cubic Rh2GaGe (space group Fm-3m, #225) was studied in PET-OMat-S (machine-learned potential), where its unit cell volume equals 229.3 Å³ and its number of formula units Z equals 4. orthorhombic TiTaRe3 (space group Fmm2, #42) was studied in PET-MAD-S 1.6 (machine-learned potential), where its unit cell volume equals 309.2 Å³ and its number of atoms in the cell equals 20.